DFT results

rhombohedral KZrTe2 [R3m]
functional: GGA-PBEsol
elastic stiffness coefficient c13: 26.46 GPa
elastic stiffness coefficient c33: 67.82 GPa
elastic stiffness coefficient c44: 24.11 GPa
polycrystalline Poisson's ratio ν (Hill average): 0.264
longitudinal acoustic velocity (polycrystalline average): 3.540 km/s
speed of sound (shear waves, polycrystal): 2.003 km/s

SnSc4Se7 [P-3m1]
functional: rVV10
elastic stiffness coefficient c13: 18.09 GPa
elastic stiffness coefficient c33: 52.46 GPa
elastic stiffness coefficient c44: 11.44 GPa
polycrystalline Poisson's ratio ν (Hill average): 0.281

BaPb2Te3 [P-3m1]
functional: r²SCAN
elastic stiffness coefficient c13: 29.75 GPa
elastic stiffness coefficient c33: 57.16 GPa
elastic stiffness coefficient c44: 33.82 GPa
polycrystalline Poisson's ratio ν (Hill average): 0.261
longitudinal acoustic velocity (polycrystalline average): 3.127 km/s
speed of sound (shear waves, polycrystal): 1.778 km/s

CaMnIrGe2 [I-4m2]
functional: LDA
elastic stiffness coefficient c13: 93.05 GPa
elastic stiffness coefficient c33: 194.7 GPa
elastic stiffness coefficient c44: 62.55 GPa
largest on-site spin moment: 2.440 Bohr magnetons
E_MAE (easy axis > 0): 0.298 meV atom⁻¹
magnetocrystalline anisotropy energy density (positive for an easy axis): 2.865 MJ/m³

rhombohedral RbLi2P [R-3m]
functional: WC
elastic stiffness coefficient c13: -0.05 GPa
elastic stiffness coefficient c33: 41.37 GPa
elastic stiffness coefficient c44: 5.65 GPa
polycrystalline Poisson's ratio ν (Hill average): 0.223

NbC [P-6m2]
functional: r²SCAN
elastic stiffness coefficient c13: 136.9 GPa
elastic stiffness coefficient c33: 713.6 GPa
elastic stiffness coefficient c44: 34.67 GPa
polycrystalline Poisson's ratio ν (Hill average): 0.345
experiment: NbC (fcc, Fm-3m): Poisson's ratio 0.21

rhombohedral Lu2C [R-3m]
functional: HSE
elastic stiffness coefficient c13: 22.37 GPa
elastic stiffness coefficient c33: 142.9 GPa
elastic stiffness coefficient c44: 28.86 GPa
polycrystalline Poisson's ratio ν (Hill average): 0.236
longitudinal acoustic velocity (polycrystalline average): 3.909 km/s
speed of sound (shear waves, polycrystal): 2.298 km/s

tetragonal TbPdAl5 [P4/mmm]
functional: GGA-PBEsol
elastic stiffness coefficient c13: 52.04 GPa
elastic stiffness coefficient c33: 195.0 GPa
elastic stiffness coefficient c44: 61.25 GPa
largest on-site spin moment: 5.899 Bohr magnetons
polycrystalline Poisson's ratio ν (Hill average): 0.219
longitudinal acoustic velocity (polycrystalline average): 5.851 km/s